Computed values

With DFT-r2SCAN, we obtain for orthorhombic AuFeSr<sub>2</sub>S<sub>4</sub> in Cmcm a volume of the conventional unit cell (32 atoms) of 830.7 Å³.

With DFT-r2SCAN, we obtain for orthorhombic Mn<sub>2</sub>LaSiN in Cmcm a cell volume of 320.8 Å³ and a number of atoms in the cell of 20.

Calculations on cubic lithium oxide in Pn-3m with revTPSS yield a cell volume of 71.90 Å³ and a number of atoms in the cell of 6.

Calculations on Y2O(CN2)2 in C2/c with DFT-r2SCAN yield a unit cell volume (36 atoms) of 426.2 Å³.

With DFT-r2SCAN, we obtain for Ti5Ga3 in Cmmm a volume of the conventional unit cell of 253.8 Å³ and a number of formula units Z of 2.

Calculations on monoclinic AuAg<sub>2</sub>K<sub>3</sub>Cl<sub>6</sub> in C2/m with DFT-r2SCAN yield a unit cell volume (Z = 2) of 887.1 Å³.

Calculations on rhombohedral TiBa<sub>2</sub>PoO<sub>6</sub> in R-3 with DFT-HSE06 yield a volume of the unit cell (hexagonal axes, 30 atoms) of 438.9 Å³.

With HSE06+D3(BJ), we obtain for monoclinic P<sub>4</sub>SO<sub>6</sub> in P2<sub>1</sub>/c a unit cell volume of 694.9 Å³ and a number of formula units Z of 4.

Calculations on Pb2HfTiO6 in P4mm with r2SCAN+rVV10 yield a volume of the unit cell of 133.7 Å³ and a number of formula units Z of 1.

Calculations on NaLiCeSe3 in P21/m with r2SCAN+rVV10 yield a cell volume V of 291.8 Å³ and a number of formula units Z of 2.

With DFT (LDA), we obtain for monoclinic ZnHg<sub>3</sub>Se<sub>2</sub>S<sub>2</sub> in Pm a volume of the unit cell of 198.1 Å³, a number of formula units Z of 1 and a volume per atom of 24.77 Å³.

Calculations on ScHfN in P-6m2 with DFT-r2SCAN yield a cell volume of 92.64 Å³, a number of atoms in the cell of 6 and a volume per atom of 15.44 Å³.

Calculations on tetragonal Au<sub>9</sub>Ag<sub>2</sub>Pt in P4/mmm with DFT-r2SCAN yield a unit cell volume (12 atoms) of 207.2 Å³.

With r2SCAN+rVV10, we obtain for rhombohedral beryllium sulfate in R32 a unit-cell volume (hexagonal axes) of 3223 Å³ and a number of atoms in the cell of 216.

Calculations on trigonal TiHf<sub>2</sub>Sc<sub>3</sub>C<sub>4</sub> in P-3m1 with DFT-r2SCAN yield a cell volume V (Z = 4) of 597.6 Å³.

With MACE-MPA-0+D3(BJ) (machine-learned potential), we obtain for rhombohedral Tl<sub>4</sub>CdAs<sub>4</sub>Se in R3m a unit cell volume (hexagonal axes) of 892.8 Å³ and a number of atoms in the cell of 30.